First-principles data

tetragonal LaCeS2F2 (space group P4mm, tetragonal) was studied in HSE06, where its computed band gap equals 2.17 eV.
rhombohedral Na3AsO3S (space group R3c, rhombohedral) was studied in r²SCAN, where its computed band gap equals 3.91 eV.